Calculated properties

monolayer MoSi2N4 on Ti3C2Cl2 by r²SCAN+rVV10 with HSE06 band edges (remark: this method failed a lab check: a barrier's change between two contacts, against spectra) -> n-type SBH 1.24 eV, p-type SBH 1.14 eV
CaZn3O4 in Cm by Boltzmann equation in r²SCAN -> proportion of κ_L due to wave-like phonon tunnelling at 300 K (Boltzmann equation, r2SCAN) 2.23 %, κ_ph anisotropy ratio (max/min, 300 K, r2SCAN-BTE) 1.70, minimum principal component of κ_ph(300 K) from the BTE at the r²SCAN level 7.46 W/m·K, average phonon linewidth-to-frequency ratio at 300 K from the Boltzmann transport equation with r2SCAN 1.71 %, lattice thermal conductivity (κ_xx + κ_yy + κ_zz)/3 at 300 K in r2SCAN 9.98 W/m·K
Fe3ZnN in R-3m by r2SCAN meta-GGA -> volume per atom 11.1 A^3/atom
LaNi2Si2N in P4/mmm by MACE-MPA-0 (machine-learned potential) -> G_H 62.77 GPa, Hill-averaged Young's modulus 164.8 GPa, single-crystal elastic constant C11 182.1 GPa, single-crystal elastic constant C12 138.6 GPa, single-crystal elastic constant C13 103.6 GPa, single-crystal elastic constant C33 269.8 GPa
Y4AsSe3 in I4/mmm by r2SCAN meta-GGA -> T_vis of a 10 nm film 85 %, hyperbolic bandwidth 0.00 eV, ⟨ε_2^inter⟩ (800–2500 nm) 7.1
TbH2 in Fm-3m by r2SCAN meta-GGA -> elastic constant C11 138 GPa, elastic constant C12 61.5 GPa, elastic constant C44 74.5 GPa
Sr3LaAs3 in P213 by r²SCAN+rVV10 -> electron effective mass m* 1.20 m₀
zincblende MgSe, (111) biaxial strain, ε = +1.2% by r2SCAN meta-GGA -> energy relative to the unstrained structure 2.142 meV/atom, mean biaxial stress (tension positive) 1.076 GPa